Calculated properties

| Crystal | Symmetry | Case | Functional | Remark | Result | expt. |
|---|---|---|---|---|---|---|
| orthorhombic Ge2PbSi5 | Pmm2, orthorhombic | - | LDA | - | average volume per atom 22.3 Å³/atom | - |
| orthorhombic Mg2Se3Sr | Immm, orthorhombic | same cell size and shape as CaMg2Se3 | r²SCAN | - | lowest optical phonon frequency at Γ (imaginary shown as negative) 58.88 1/cm; ⟨ε∞⟩ 5.616; n∞ (orientational average) 2.370 | - |
| Ca6ZnIn | I4/mmm | - | r²SCAN | - | shear modulus μ 16.4 GPa; tensile modulus 40.2 GPa; Poisson coefficient 0.22; crystal density 2.52 g cm⁻³; bulk modulus (K) 24.1 GPa; universal anisotropy index A^U 0.73 | - |
| monoclinic IrPdRh6 | C2/m, monoclinic | - | r²SCAN | - | mean atoms-in-molecules (AIM) charge on Rh 0.04 e; mean atoms-in-molecules (AIM) charge on Ir -0.13 e; mean atoms-in-molecules (AIM) charge on Pd -0.10 e | - |
| monoclinic Ba2Sb2Sr | P21/c, monoclinic | - | r2SCAN+rVV10 | - | VB1–VB2 splitting 0.00 eV | - |
| orthorhombic NbTa3W2 | Cmmm, orthorhombic | - | r²SCAN | - | density of states within about 0.4 eV of the Fermi energy 0.922 states/eV per atom | - |
| hexagonal CSbTi2 | P63/mmc, hexagonal | - | r²SCAN | metallic, and in good metals electrons carry most of the heat | B/G 2.72; longitudinal wave speed cL 5.84 km s⁻¹; S-wave velocity VS 2.90 km s⁻¹; average sound velocity 3.25 km s⁻¹; T_Debye 393 K; minimum lattice contribution to the thermal conductivity 1.1 W/(m·K) | - |
| rhombohedral CeK4Pr3S8 | R-3m, rhombohedral | - | r2SCAN+rVV10 | - | closest Ce–S contact distance 2.87 Å; closest Pr–S contact distance 2.88 Å; closest K–S contact distance 3.21 Å | - |
| orthorhombic La2Pt5Zn5 | Pmmm, orthorhombic | - | r²SCAN | - | imaginary dielectric function ε2 (interband only) at 0.5 eV 105; imaginary dielectric function ε2 (interband only) at 0.75 eV 58; imaginary dielectric function ε2 (interband only) at 1 eV 31; imaginary dielectric function ε2 (interband only) at 1.25 eV 19; imaginary dielectric function ε2 (interband only) at 1.5 eV 15; imaginary dielectric function ε2 (interband only) at 2 eV 12 | - |
| tetragonal Au5V | P4/mmm, tetragonal | - | r2SCAN+rVV10 | not the ground state; doubtful: it includes the strain energy of another functional's geometry | ΔHf -0.01 eV/atom | - |
| orthorhombic MnNdSi2 | Cmcm, orthorhombic | - | r²SCAN | - | mean atoms-in-molecules (AIM) charge on Nd 1.46 e; mean atoms-in-molecules (AIM) charge on Mn 0.29 e; mean atoms-in-molecules (AIM) charge on Si -0.87 e | - |
| rhombohedral Br8CsGa2Rb | R-3, rhombohedral | - | r2SCAN+rVV10 | - | electron effective mass for density of states calculations 0.53 m_e; 300 K effective density of conduction-band states NC 9.8e+18 per cm³; gap to the next-higher conduction band 0.41 eV; hole effective mass 7.2 m_e; mh* (DOS) 9.0 m_e; effective valence band density of states (300 K) 6.7e+20 per cm³ | - |
| Tl3AlS3 | P21/c | - | r2SCAN+rVV10 | - | computed min. direct gap 1.90 eV; computed energy gap including spin-orbit interaction 1.75 eV | - |
| Si2N2O | Cmc21 | Al on Si's site next to Al on Si's site | r²SCAN | - | binding energy ((Al_Si–Al_Si)[0] from Al_Si[0] + Al_Si[0], positive if bound) 0.15 eV; binding energy ((Al_Si–Al_Si)[-] from Al_Si[-] + Al_Si[0], positive if bound) 0.18 eV; binding energy ((Al_Si–Al_Si)[2-] from Al_Si[-] + Al_Si[-], positive if bound) -0.88 eV | - |
| Na5NbS4Cl2 | Amm2 | - | r2SCAN+rVV10 | - | me* along b 1.1 m_e; electron effective mass along c 1.2 m_e; electron mass parallel to the a-axis 7.4 m_e | - |
| rhombohedral C60 polymer (C) | R-3m | - | r2SCAN+rVV10 | - | B0 56 GPa | C (diamond, Fd-3m): bulk modulus 443 GPa |